Simulation summary

Crystal  Symmetry  Case  Method  Remark  Result
triclinic MgNi4CoO8  No. 2  -  r2SCAN+U shifted to the HSE06 gap  -  static refractive index n(0) 2.41; high-frequency dielectric constant ε∞ 5.81; real refractive index (589 nm) 2.65; long-wavelength birefringence 0.280; birefringence at 589 nm 0.382; optical absorption edge at 1 μm⁻¹ (direct transitions only) 2.57 eV
rhombohedral InAlTe3  No. 160  Sn substitutional on Al (Sn_{Al}), on 1 of 7 sublattice sites  r2SCAN+rVV10  -  unit cell dimension a 4.167 Å; c 30.39 Å; relative change in volume per atom 4.787 %
tetragonal In4PN2Sb  No. 115  -  PET-OMAD-S (machine-learned potential)  -  lowest q = 0 optical phonon frequency ν_opt (minus sign if imaginary) 36.60 1/cm
cubic Hf6In2N  No. 225  -  r2SCAN meta-GGA  -  CIELAB lightness L* 75; CIELAB a* 1; yellowness (b*) 1; C* (CIELAB color) 2
monoclinic K6Si2OS6  No. 14  (010) surface plane, outermost layer K, subsurface S and K  r2SCAN+rVV10  -  scalar surface stress ½ Tr f (positive if tensile) 0.2 N/m
CuAgAu2  P4/mmm  -  r2SCAN meta-GGA  -  N(EF) including spin-orbit coupling 0.27 per eV per atom
V7Ni  I4/mmm  -  r2SCAN meta-GGA  -  mean atoms-in-molecules (AIM) charge on V 0.19 e; mean atoms-in-molecules (AIM) charge on Ni -1.31 e
I41/a SrWO4(101) on I41/a HfGeO4(001)  -  -  r2SCAN+rVV10  -  ideal work of separation 0.63 J m⁻²; d_min (film–substrate) 2.17 Å; interface dipole potential -1.28 eV
double perovskite Sr2YSbO6  -  Y monovacancy (V_{Y})  r2SCAN with HSE06 band edges  -  emission FWHM at 300 K for electron capture in charge state -2 0.71 eV
Ni2GeP  Pbcm  -  r2SCAN meta-GGA  -  heat of formation -0.36 eV per atom
orthorhombic FeCoB2  No. 44  cell parameters taken from FeRuB2  HSE06 hybrid DFT  doubtful  lowest q = 0 optical phonon frequency ν_opt (minus sign if imaginary) 200.4 1/cm
monoclinic NaRaBS3  No. 12  -  r2SCAN shifted to the HSE06 gap  -  refractive index n for 589 nm light polarised at 30° to the c axis 1.96; refractive index nb at 589 nm 2.22; index of refraction at 18° to the a-axis for a wavelength of 589 nm 2.22